Simulation summary

Ag2 Sr1 (Fd-3m) was studied in MACE-MPA-0 (machine-learned potential), where its unit cell volume equals 605.0 Å³ and its number of formula units Z equals 8.

Within HSE12s, O1 Sc2 Se1 (R-3m) is found to have a cell volume V (hexagonal axes) of 181.7 Å³ and a number of formula units Z of 3.

ordered Ga0.2Al0.8Sb (Cm) was studied in GGA-PBE, where its unit cell volume (20 atoms) equals 604.3 Å³.

Ba1 Pd1 Zn2 (R-3m) was studied in GGA-PBEsol, where its conventional cell volume (hexagonal axes) equals 279.3 Å³ and its number of formula units Z equals 3.

Al1 La1 O3 (P2_1/c) was studied in r²SCAN, where its volume of the conventional unit cell equals 919.8 Å³ and its number of formula units Z equals 12.

Within LDA, Ge1 O6 Si2 (C222) is found to have a volume of the conventional unit cell (18 atoms) of 253.3 Å³ and a volume per atom of 14.07 Å³.

Within r2SCAN+rVV10, Br4 Mn1 Rb2 (I4/mmm) (remark: not the ground state) is found to have a unit-cell volume (14 atoms) of 470.9 Å³.

Within r²SCAN, B4 Ir1 Os3 (P-6m2) is found to have a unit cell volume of 83.12 Å³, a number of formula units Z of 1 and a volume per atom of 10.39 Å³.

I6 In1 K3 O18 (P-1) was studied in r²SCAN, where its unit-cell volume equals 469.3 Å³, its number of atoms in the cell equals 28 and its volume per atom equals 16.76 Å³.

Within rVV10, Mo1 Se3 (Pnma) is found to have a cell volume of 438.7 Å³ and a number of atoms in the cell of 16.

Within RPBE, palmierite-type Ba3V2O8 is found to have a unit cell volume (hexagonal axes, Z = 3) of 666.9 Å³.

Mo3Cr5 (P4/mmm) was studied in GGA-PBEsol, where its conventional cell volume equals 102.3 Å³ and its number of atoms in the cell equals 8.

Ag4 Eu1 Sb2 (R-3m) was studied in r²SCAN, where its cell volume (hexagonal axes) equals 478.0 Å³ and its number of formula units Z equals 3.

Ba2 O6 Pb1 Ru1 (C2/m) was studied in MACE-MPA-0 (machine-learned potential), where its volume of the conventional unit cell (Z = 2) equals 305.7 Å³.

Within PET-OMAD-S (machine-learned potential), Au3 Bi1 Se4 (C2/m) is found to have a volume of the unit cell of 357.1 Å³ and a number of atoms in the cell of 16.

Within r²SCAN, Cs2KOCl (P4/mmm) is found to have a unit cell volume (Z = 1) of 172.6 Å³.